Simulation summary

crystal & space group & system & functional & remark & result \\
\hline
Ti$_{12}$InSn$_{3}$ & #47 & - & r2SCAN & - & 3d orbital population per Ti atom (occupied states) 2.9; E$_{F}$-referenced center of mass of the occupied Ti 3d partial DOS -1.32 eV; 5s orbital population per In atom (occupied states) 1.2; E$_{F}$-referenced center of mass of the occupied In 5s partial DOS -6.37 eV; 5p orbital population per In atom (occupied states) 2.9; E$_{F}$-referenced center of mass of the occupied In 5p partial DOS -2.29 eV \\
Ra$_{2}$CeRuO$_{6}$ & #225 & (111) slab, on: anion & r2SCAN & - & E$_{ads}$(H) on an anion -1.36 eV \\
Ca$_{3}$Cu$_{2}$Zn$_{2}$As$_{4}$ & #164 & (01$\bar{1}$3) slab, Zn-terminated, with As beneath, from the bulk band edges & r2SCAN & - & conduction band minimum below the vacuum level 3.12 eV \\
platinum disulfide & #62 & - & r2SCAN & - & C$_{11}$ 153 GPa; C$_{12}$ 68.4 GPa; C$_{13}$ 67.8 GPa; C$_{22}$ 199 GPa; C$_{23}$ 51.5 GPa; C$_{33}$ 98.8 GPa \\
NiCo$_{4}$S$_{8}$ & #216 & - & r2SCAN & - & C$_{11}$ 128 GPa; C$_{12}$ 47.8 GPa; C$_{44}$ 44.1 GPa \\
BaAgSn & #194 & - & optB86b-vdW & - & ΔH$_{f}$ -0.50 eV atom⁻¹ \\
CaLaCuAg & #216 & - & r2SCAN & - & imaginary part of the interband dielectric function at 0.5 eV 58; imaginary part of the interband dielectric function at 0.75 eV 48; imaginary part of the interband dielectric function at 1 eV 21; imaginary part of the interband dielectric function at 1.25 eV 11; imaginary part of the interband dielectric function at 1.5 eV 8.5; imaginary part of the interband dielectric function at 2 eV 7.5 \\
C$_{12}$H$_{10}$Cu$_{2}$N$_{4}$O$_{8}$ & #14 & - & r²SCAN+rVV10 & - & E$_{hull}$ 236 meV atom⁻¹; cohesive energy (E$_{coh}$) 5.04 eV atom⁻¹; theoretical density 2.23 g/cm^3 \\
glassy (In$_{2}$O$_{3}$)$_{0.66}$(Ga$_{2}$O$_{3}$)$_{0.34}$ & - & - & r²SCAN+rVV10 & a learned potential made the glass; this method failed its lab check; its conductivities tend to be low & AF thermal conductivity at 300 K 0.790 W m-1 K-1; thermal diffusivity coefficient at 300 K 0.314 mm²/s \\
AgInGa$_{4}$Te$_{8}$ & #5 & (001) slab, Te-terminated, with Ga, Te and Te beneath, from the bulk band edges & r²SCAN+rVV10 & - & surface ionization energy 5.04 eV \\
rhombohedral Ag₃ThBr₈ & R3̄m, No. 166 & - & r²SCAN+rVV10 & - & net magnetization 0.08 μB/atom \\
film of cubic FeCo (110) on rhombohedral BaGeF$_{6}$ (01$\bar{1}$2) & - & - & r²SCAN+rVV10 with HSE06 band edges & this method failed a lab check: a barrier's change between two metals on one substrate & Φ$_{Bn}$ 1.96 eV; Φ$_{Bp}$ 6.59 eV \\
ZrNi6Al & P4/mmm & - & r2SCAN & - & CIELAB lightness 83; redness (a*) 1; b* value 5; chroma in the CIE L*a*b* colour space 6 \\
Mn$_{2}$Pd$_{3}$In & #65 & - & r2SCAN & - & unscreened plasma energy of the conduction electrons 3.79 eV; lowest principal unscreened plasma frequency 2.52 eV; first (lowest) plasmon energy 10.14 eV; total solar absorptance of an opaque surface 41 %; visible light transmittance of a 10 nm film 19 %; hyperbolic window width 0.00 eV \\
Y$_{2}$CuAu & #11 & - & r2SCAN & - & reflectance at 450 nm 43 %; reflectance at 550 nm 60 %; reflectance at 633 nm 63 %; reflectance at 650 nm 64 % \\
brannerite-type zinc metavanadate & #12 & Zn vacancy (Vac$_{Zn}$) & HSE06 & - & (+4/+3) CTL above the VBM 0.25 eV; (+4/+3) CTL below the CBM 3.57 eV; (+3/+2) CTL above the VBM 0.89 eV; (+3/+2) CTL below the CBM 2.92 eV; (+2/-2) CTL above the VBM 1.58 eV; (+2/-2) CTL below the CBM 2.24 eV \\